Compound & Symmetry & System & Functional & Result & experiment \\
\hline
ZrRuP2 & Pnma & - & PET-MAD, harmonic, on a structure that the potential relaxed and DFT didn't & MLIP ratio of the top to the bottom of the first phonon gap (1 if gapless) 1.03; zero-point energy from a machine-learned potential 48.4 meV per atom; vibrational entropy at 298 K by a learned potential 93.2 J/(mol K) & - \\
LaTaO$_4$ & C2/c & - & a learned potential, harmonic, on a structure that the potential relaxed and DFT didn't & MLIP ratio of the top to the bottom of the first phonon gap (1 if gapless) 1.03; zero-point energy from a machine-learned potential 65.3 meV per atom; vibrational entropy at 298 K by a learned potential 123.6 J/(mol K) & - \\
Ag$_2$HgGeSeS$_3$ & Cm & - & a learned potential, harmonic, on a structure that the potential relaxed and DFT didn't & MLIP ratio of the top to the bottom of the first phonon gap (1 if gapless) 1.13; zero-point energy from a machine-learned potential 31.6 meV per atom; vibrational entropy at 298 K by a learned potential 317.6 J/(mol K) & - \\
Ta$_{18}$WGe$_{11}$ & C2 & element: W & a learned potential, harmonic, on a structure that the potential relaxed and DFT didn't & MLIP ratio of the top to the bottom of the first phonon gap (1 if gapless) 1.09; zero-point energy from a machine-learned potential 29.9 meV per atom; vibrational entropy at 298 K by a learned potential 1047 J/(mol K); average vibrational frequency of W from a machine-learning potential 115 cm^-1; √⟨u²⟩ per Cartesian direction for W at T = 298 K (machine-learned force field) 0.120 angstrom & - \\
Sr$_2$Ge$_2$Si & P4$_2$/mcm & - & PET-MAD, harmonic, on a structure that the potential relaxed and DFT didn't & MLIP ratio of the top to the bottom of the first phonon gap (1 if gapless) 1.2; zero-point energy from a machine-learned potential 27.1 meV per atom; vibrational entropy at 298 K by a learned potential 189.0 J/(mol K) & - \\
MoPt$_3$P$_5$ & Pca2$_1$ & - & PET-MAD, harmonic, on a structure that the potential relaxed and DFT didn't & MLIP ratio of the top to the bottom of the first phonon gap (1 if gapless) 1.06; zero-point energy from a machine-learned potential 46.4 meV per atom; vibrational entropy at 298 K by a learned potential 233.1 J/(mol K) & - \\
SnGeO4 & P2/c & - & PET-MAD, harmonic, on a structure that the potential relaxed and DFT didn't & MLIP ratio of the top to the bottom of the first phonon gap (1 if gapless) 1; zero-point energy from a machine-learned potential 77.3 meV per atom; vibrational entropy at 298 K by a learned potential 93.0 J/(mol K) & - \\
Hf$_2$TiN$_4$ & Cmc2$_1$ & - & PET-MAD, harmonic, on a structure that the potential relaxed and DFT didn't & MLIP ratio of the top to the bottom of the first phonon gap (1 if gapless) 1; zero-point energy from a machine-learned potential 70.2 meV per atom; vibrational entropy at 298 K by a learned potential 130.9 J/(mol K) & - \\
Ta$_2$Si$_4$O$_{13}$ & P321 & - & a learned potential, harmonic, on a structure that the potential relaxed and DFT didn't & MLIP ratio of the top to the bottom of the first phonon gap (1 if gapless) 1.19; zero-point energy from a machine-learned potential 93.5 meV per atom; vibrational entropy at 298 K by a learned potential 310 J/(mol K) & - \\
VRu$_2$B & Cmce & - & PET-OMat, harmonic, on a structure that the potential relaxed and DFT didn't & MLIP ratio of the top to the bottom of the first phonon gap (1 if gapless) 1.48; zero-point energy from a machine-learned potential 51.5 meV per atom; vibrational entropy at 298 K by a learned potential 93.2 J/(mol K) & - \\
Ca$_2$FeOsO$_6$ & P2$_1$/c & - & a learned potential, harmonic, on a structure that the potential relaxed and DFT didn't & MLIP ratio of the top to the bottom of the first phonon gap (1 if gapless) 1.1; zero-point energy from a machine-learned potential 63.3 meV per atom; vibrational entropy at 298 K by a learned potential 199 J/(mol K) & - \\
KFeO$_2$ & Pna2$_1$ & - & a learned potential, harmonic, on a structure that the potential relaxed and DFT didn't & MLIP ratio of the top to the bottom of the first phonon gap (1 if gapless) 1.13; zero-point energy from a machine-learned potential 55.3 meV per atom; vibrational entropy at 298 K by a learned potential 101.2 J/(mol K) & KFeO2 (Pbca): standard entropy = 87.9 J/(mol K) (298 K) \\
Sn$_2$WO$_7$ & P2$_1$ & - & PET-MAD, harmonic, on a structure that the potential relaxed and DFT didn't & MLIP ratio of the top to the bottom of the first phonon gap (1 if gapless) 1.03; zero-point energy from a machine-learned potential 71.8 meV per atom; vibrational entropy at 298 K by a learned potential 183 J/(mol K) & - \\
Ca$_2$PN$_3$ & Cmce & - & a learned potential, harmonic, on a structure that the potential relaxed and DFT didn't & MLIP ratio of the top to the bottom of the first phonon gap (1 if gapless) 1.24; zero-point energy from a machine-learned potential 83.7 meV per atom; vibrational entropy at 298 K by a learned potential 93.0 J/(mol K) & - \\
Ca$_3$Y$_2$Sb$_4$ & P4$_1$2$_1$2 & - & PET-MAD, harmonic, on a structure that the potential relaxed and DFT didn't & MLIP ratio of the top to the bottom of the first phonon gap (1 if gapless) 1.05; zero-point energy from a machine-learned potential 22.9 meV per atom; vibrational entropy at 298 K by a learned potential 366.3 J/(mol K) & - \\
CrNbO$_4$ & I4$_1$md & - & a learned potential, harmonic, on a structure that the potential relaxed and DFT didn't & MLIP ratio of the top to the bottom of the first phonon gap (1 if gapless) 1.04; zero-point energy from a machine-learned potential 74.4 meV per atom; vibrational entropy at 298 K by a learned potential 96.6 J/(mol K) & - \\